According to DFT-HSE06, a Mg–Si defect pair (Mg_Ga–Si_As) in zinc blende GaAs (F4̄3m, no. 216) has a transition level above valence band (0/-1) of 0.11 eV, a transition level below conduction band (0/-1) of 1.24 eV, a transition level above valence band (-1/-2) of 0.80 eV and a transition level below conduction band (-1/-2) of 0.55 eV.
According to DFT-HSE06, I replacing Se (I_Se) in BiAl₂Se₄ (P4/nnc, no. 126) has a transition level above valence band (+1/-1) of 2.33 eV and a transition level below conduction band (+1/-1) of 0.69 eV.
At the DFT-HSE06 level, a H interstitial (Hᵢ) in Ag₂ZnSiTe₄ (I4̄, no. 82) shows a transition level above valence band (+1/-1) of 0.63 eV and a transition level below conduction band (+1/-1) of 0.93 eV.
According to r2SCAN with HSE06 band edges, interstitial Mg in antifluorite Mg2Ge (Fm-3m) (remark: further charges may be stable) has a transition level above valence band (+2/+1) of 0.47 eV, a transition level below conduction band (+2/+1) of 0.04 eV, a transition level above valence band (+1/0) of 0.50 eV and a transition level below conduction band (+1/0) of 0.01 eV.
At the r2SCAN with HSE06 band edges level, Li replacing Ca (Li_Ca) in CaAgSb (Pnma, no. 62) (remark: Its formation energy is below zero at every Fermi level, so either the crystal takes up this defect in bulk, or a competing phase that would limit it isn't listed) shows a transition level above valence band (0/-1) of 0.01 eV and a transition level below conduction band (0/-1) of 0.41 eV.
At the r2SCAN with HSE06 band edges level, N vacancy in MgZrN2 (R-3m) (remark: further charges may be stable) shows a transition level above valence band (+3/+2) of 0.88 eV, a transition level below conduction band (+3/+2) of 1.16 eV, a transition level above valence band (+2/+1) of 1.62 eV, a transition level below conduction band (+2/+1) of 0.42 eV and a transition level below conduction band (+1/0) of 0.00 eV.
At the DFT-HSE06 level, Al on Zn's site in CdZnTe2 (R3m) shows a transition level above valence band (+1/0) of 1.67 eV and a transition level below conduction band (+1/0) of 0.01 eV.
According to r2SCAN+rVV10 with HSE06 band edges, a Bi-on-Ag antisite defect (Bi_Ag) in AgBi₂Se₃Cl (P2₁/m, no. 11) (remark: further charges may be stable) has a transition level above valence band (+2/+1) of 1.10 eV, a transition level below conduction band (+2/+1) of 0.01 eV, a transition level above valence band (+1/0) of 1.10 eV and a transition level below conduction band (+1/0) of 0.00 eV.
According to r2SCAN with HSE06 band edges, Al replacing Zn (Al_Zn) in ZnGa₂Se₄ (P4̄2m, no. 111) has a transition level above valence band (+1/0) of 2.15 eV and a transition level below conduction band (+1/0) of 0.02 eV.
At the PBE0 level, Ga on Al's site next to Ge on Al's site in wurtzite AlN (P63mc) shows a transition level above valence band (+1/-1) of 5.15 eV.
At the DFT-HSE06 level, Lu on Hf's site next to interstitial Li in monoclinic HfO2 (P21/c) (remark: some electrons of Lu_Hf–Li_i(-1) may be the host's own; some electrons of Lu_Hf–Li_i(-2) may be the host's own) shows a transition level above valence band (-1/-2) of 5.60 eV and a transition level below conduction band (-1/-2) of 0.09 eV.
At the r2SCAN with HSE06 band edges level, Al replacing Sn (Al_Sn) in perovskite BaSnO₃ shows a transition level above valence band (0/-1) of 1.03 eV and a transition level below conduction band (0/-1) of 1.48 eV.
At the DD-RSH-CAM level, interstitial Nb in monoclinic AlNbO4 (C2/m) shows a transition level above valence band (+2/+1) of 4.85 eV, a transition level below conduction band (+2/+1) of 1.38 eV, a transition level above valence band (+1/0) of 5.12 eV and a transition level below conduction band (+1/0) of 1.11 eV.
At the r2SCAN+rVV10 with HSE06 band edges level, Te vacancy in Sc2TeS2 (Immm) (remark: further charges may be stable) shows a transition level above valence band (+2/+1) of 1.43 eV, a transition level below conduction band (+2/+1) of 0.10 eV, a transition level above valence band (+1/0) of 1.50 eV and a transition level below conduction band (+1/0) of 0.03 eV.
According to r2SCAN+rVV10 with HSE06 band edges, Si replacing As (Si_As) in InAsS₄ (I4̄, no. 82) has a transition level above valence band (0/-1) of 0.89 eV and a transition level below conduction band (0/-1) of 2.05 eV.
According to r2SCAN with HSE06 band edges, P on Ge's site in diamond-cubic Ge (Fd-3m) has a transition level above valence band (+1/0) of 0.74 eV and a transition level below conduction band (+1/0) of 0.02 eV. Measurements on Ge (Fd-3m) find a defect level below the conduction band of 0.012 eV (for P, shallow donor).
According to r2SCAN+rVV10 with HSE06 band edges, a S vacancy defect (Vac_S) in Zn₄(P₂S₆)₃ (C2/m, no. 12) (site 4i at 0.4 0 0.12) (remark: further charges may be stable; From another starting structure this defect rearranged the whole cell, so a lower form exists, its energies are upper limits, and its levels may be wrong) has a transition level above valence band (0/-1) of 2.19 eV, a transition level below conduction band (0/-1) of 0.58 eV, a transition level above valence band (-1/-2) of 2.23 eV and a transition level below conduction band (-1/-2) of 0.54 eV.
At the DFT-r2SCAN level, a P–vacancy defect pair (P_Si–Vac_Hf) in zircon-type HfSiO₄ (remark: P_Si–v_Hf(-5) may not be converged; P_Si–v_Hf can rearrange into a lower defect) shows a transition level above valence band (-3/-5) of 5.65 eV.
According to DD-RSH-CAM, F replacing Se (F_Se) in PdSe₂ (P2₁/c, no. 14) has a transition level above valence band (0/-1) of 0.66 eV and a transition level below conduction band (0/-1) of 0.41 eV.
At the DD-RSH-CAM level, an In-on-Zn antisite defect (In_Zn) in ZnIn₂SnP₄ (I4̄2m, no. 121) shows a transition level above valence band (+1/0) of 1.52 eV and a transition level below conduction band (+1/0) of 0.00 eV.
According to DD-RSH-CAM, W replacing Sb (W_Sb) in BiSb₃O₉ (P2₁/m, no. 11) (site 2a at 0 0 0) has a transition level above valence band (+1/0) of 3.71 eV.
At the DFT-HSE06 level, Br replacing O (Br_O) in a-Si–O (33.3 at.% Si and 66.7 at.% O) (mean over sites) (remark: this method failed its lab check; a learned potential made the glass; HSE06 spreads holes too much in silica; the carrier often lies away from the defect) shows a transition level above valence band (+1/0) of 5.08 eV, a transition level below conduction band (+1/0) of 2.41 eV, a transition level above valence band (0/-1) of 5.16 eV, a transition level below conduction band (0/-1) of 2.33 eV, a transition level above valence band (+1/-1) of 5.12 eV and a transition level below conduction band (+1/-1) of 2.37 eV.
According to r2SCAN with HSE06 band edges, Br replacing Se (Br_Se) in CuBSe₂ (Pna2₁, no. 33) (site 4a at 0.06 0.6 0.66) has a transition level above valence band (+1/0) of 1.36 eV, a transition level below conduction band (+1/0) of 1.25 eV, a transition level above valence band (0/-1) of 1.88 eV and a transition level below conduction band (0/-1) of 0.73 eV.
According to DFT-HSE06, N replacing O (N_O) in hexagonal Y₂O₃ (P3̄m1, no. 164) (site 1a at 0 0 0) has a transition level above valence band (+3/+2) of 1.21 eV, a transition level below conduction band (+3/+2) of 4.53 eV, a transition level above valence band (0/-1) of 2.04 eV and a transition level below conduction band (0/-1) of 3.71 eV.